With r2SCAN+rVV10, we obtain for WOI2 (P-1) a cell volume V of 1555 Å³ and a number of formula units Z of 12.
Calculations on Mg2Zn2S3O (#8) with DFT (PBEsol) yield a cell volume V (Z = 2) of 289.9 Å³.
Calculations on SbAuF6 (#225) with SevenNet-l3i5 (machine-learned potential) yield a cell volume V of 712.7 Å³, a number of atoms in the cell of 32 and a volume per atom of 22.27 Å³.
With AM05, we obtain for RuGe (R-3m) a cell volume V (hexagonal axes, Z = 6) of 188.8 Å³.
Calculations on cubic struvite analogue CsMgAsO4·6H2O with r2SCAN meta-GGA yield a cell volume V of 1052 Å³, a number of formula units Z of 4 and a volume per atom of 10.52 Å³.
With WC, we obtain for YCo2As2 (#139) a cell volume V of 154.3 Å³, a number of formula units Z of 2 and a volume per atom of 15.43 Å³.
Calculations on CsNbWO6 (#9) with r2SCAN meta-GGA yield a cell volume V of 567.0 Å³ and a number of atoms in the cell of 36.
Calculations on AgInTe2 (#122) with PET-OMAD-S (machine-learned potential) yield a cell volume V of 530.6 Å³ and a number of atoms in the cell of 16.
With DFT (PBEsol), we obtain for TiPtAl (P63/mmc) a cell volume V (6 atoms) of 90.00 Å³.
With HSE06 hybrid DFT, we obtain for Ca2LaInO (P4/mmm) a cell volume V of 121.8 Å³, a number of atoms in the cell of 5 and a volume per atom of 24.36 Å³.
Calculations on Zr2GeAs3 (#115) with r2SCAN meta-GGA yield a cell volume V of 114.3 Å³ and a number of formula units Z of 1.
With r2SCAN meta-GGA, we obtain for TeMoO6 (#127) a cell volume V of 205.7 Å³, a number of formula units Z of 2 and a volume per atom of 12.85 Å³.